With r2SCAN+rVV10, we obtain for C₇H₁₇NO₇S (No. 2) a calculated bandgap of 5.90 eV.

With HSE, we obtain for SrBa₂Na₄As₄ (No. 71) a calculated bandgap of 0.71 eV.

Calculations on Ga₄CaO₇ (No. 15) with HSE yield a calculated bandgap of 4.44 eV.

With HSE, we obtain for Ba5Rh3N3 (P-62m) a calculated bandgap of 0.00 eV.